{"formula": "Fe4Al3", "sg": "I4/mmm, No. 139", "case": "uniaxially strained by +4.5% along [001]", "xc": "r²SCAN", "average transverse strain [%]": -1.468}
{"formula": "ZnSiN2", "sg": "P3m1", "case": "+1.5% uniaxial strain along [11-20]", "xc": "r²SCAN", "average transverse strain [%]": -0.368}
{"formula": "Sr2NbO4", "sg": "I4/mmm, No. 139", "case": "uniaxially strained by +1% along [110]", "xc": "r²SCAN", "average transverse strain [%]": -0.334}